akimotoite (magnesium metasilicate) by PBE => unit cell volume (hexagonal axes) 270.9 Å³, number of atoms in the cell 30
K₂PbBe₂F₈ (space group No. 166) by r2SCAN => unit cell volume (hexagonal axes, 39 atoms) 517.5 Å³
SrPbSe₂ (space group No. 123) by PBEsol => cell volume V 116.2 Å³, number of formula units Z 1
TiIrRhGa (space group No. 119) by PBEsol => conventional cell volume 111.9 Å³, number of atoms in the cell 8
ScAl3O6 (space group R3) by MACE-MPA-0+D3(BJ) (machine-learned potential) => volume of the unit cell (hexagonal axes) 277.7 Å³, number of formula units Z 3
C9H8BrNO2 (space group P-1) by r2SCAN+rVV10 => unit-cell volume 421.7 Å³, number of atoms in the cell 42
lead bromide (PbBr₂) (space group No. 64) by LDA => conventional cell volume 396.7 Å³, number of formula units Z 4, volume per atom 33.06 Å³
LaSiBr (space group No. 164) by r2SCAN+rVV10 => volume of the conventional unit cell (Z = 2) 165.1 Å³